How well do first-principles methods describe β-Al2TiO5 (Cmcm)?

Thermal expansion at 300 K. Experiment gives -1.9 10⁻⁶/K (298 to 1273 K, mean linear), 1 10⁻⁶/K, 9.53 10⁻⁶/K (298 to 1273 K) and 9.7 10⁻⁶/K (mean). Calculations give 7 10⁻⁶/K with r2SCAN, quasi-harmonic to first order and 6.9 10⁻⁶/K with r2SCAN meta-GGA.

Lattice thermal conductivity at 300 K. Experiment gives 2 W/(m K) (thermal conductivity). Calculations give 12.87 W/(m K) with r2SCAN meta-GGA, 9.78 W/(m K) with PET-OMat-S (machine-learned potential), 11.43 W/(m K) with Boltzmann equation in the hybrid HSE06, 11.43 W/(m K) with Boltzmann equation in the hybrid HSE06, by the Boltzmann equation in HSE06, 13.21 W/(m K) with GGA-PBEsol, 15.8 W/(m K) with Slack's formula on r2SCAN's elastic constants, 12.46 W/(m K) with Boltzmann equation in r2SCAN, 14.22 W/(m K) with PET-MAD-S 1.6+D3(BJ) (machine-learned potential) and 12.4 W/(m K) with Boltzmann equation in r2SCAN+U.

Young's modulus. Experiment gives 13 GPa and 17 GPa (ceramic). Calculations give 268 GPa with r2SCAN+U, 220.5 GPa with SevenNet-0 (machine-learned potential), 269 GPa with HSE06 hybrid DFT, 271 GPa with r2SCAN+rVV10, 254.2 GPa with GGA-PBEsol, 237.1 GPa with MACE-MPA-0 (machine-learned potential), 284.6 GPa with HISS and 268 GPa with r2SCAN meta-GGA.

Heat capacity at 300 K. In the lab it is 136.4 J/(mol K) (heat capacity, 298 K) and 130 J/(mol K) (heat capacity, ceramic, 298 K). Calculations give 136.8 J/(K mol Al2TiO5) with r2SCAN, quasi-harmonic to first order, at constant pressure, with the electrons' part, if any and 136.8 J/(K mol Al2TiO5) with r2SCAN meta-GGA.